[r2SCAN] V3TiGe2C2 (space group P3m1): magnetization M = 0.0 μB per atom
[r2SCAN] Bi12BO20 (space group I23): magnetization M = 0.0 μB per atom
[r2SCAN] ZnTeO4 (space group P2/c): magnetization M = 0.0 μB per atom
[r2SCAN] Li-Er-Ir compound LiEr3Ir2 (space group P4/mmm) (remark: 4f moments left out): magnetization M = 0.0 μB per atom
[r2SCAN] Nb5Fe4Si4 (space group I4/m): magnetization M = 0.0 μB per atom
[r²SCAN+rVV10] TiWO5 (titanium tungsten oxide) (space group C2/m): magnetization M = 0.0 μB per atom
[r2SCAN] Mo2Be17 (space group P63/mmc): magnetization M = 0.0 μB per atom
[r2SCAN] B2 PdMg: magnetization M = 0.0 μB per atom
[r2SCAN] Cu2CoBr4 (copper cobalt bromide) (space group I-42m), (101) facet, 9.9 Å thick: magnetization M = 0.4 μB per atom
[r²SCAN+U+rVV10] Mn2BrCl4 (space group Fdd2): magnetization M = 0.0 μB per atom
[LDA] ZrNb4Mn5 (space group P4/mmm), (110) surface, 8.6 Å film: magnetization M = 0.3 μB per atom
[vdW-DF-C09] NiSnF6 (nickel tin fluoride) (space group R-3), uniaxially strained by -3% along [0001], zero transverse strain (remark: doubtful: it relaxed to a cell whose proportions differ from the given one's by over 8%): magnetization M = 0.2 μB per atom
[r2SCAN] CsAsO3 (space group Pbcm): magnetization M = 0.0 μB per atom
[r2SCAN] EuCo8P5 (space group Pmmn): magnetization M = 0.8 μB per atom
[r²SCANh] lead metavanadate (space group C2/m): magnetization M = 0.0 μB per atom
[r2SCAN] Mg-Au-In compound Mg3Au2In (space group Pmc2_1): magnetization M = 0.0 μB per atom